{"formula": "NpBr3 (neptunium(III) bromide)", "sg": "P63/m", "xc": "CHGNet 0.3.0 (machine-learned potential)", "remark": "doubtful: it relaxed to a cell whose proportions differ from the given one's by over 8%", "unit cell volume (8 atoms) [Å³]": 260.4, "volume per atom [Å³]": 32.54}
{"formula": "Ca8As4BrClI2", "sg": "P2/m", "xc": "HSE06", "unit cell volume [Å³]": 473.3, "number of formula units Z": 1, "volume per atom [Å³]": 29.58}